Computed values

Compound & Space group & Theory & Drude plasma energy ħΩ_p [eV] & Fermi velocity v$_{F}$ (rms) [×10⁵ m/s] & Electrical resistivity times electron MFP [×10⁻¹⁶ Ω m²] & Plasma frequency along the direction where it is lowest [eV] & Largest principal plasma frequency [eV] & Product of resistivity and electron mean free path along the most favourable axis [×10⁻¹⁶ Ω m²] \\
\hline
YZrPd$_{6}$ & P4/mmm, tetragonal & r2SCAN & 4.10 & 7.60 & 23.6 & 4.09 & 4.14 & 22.9 \\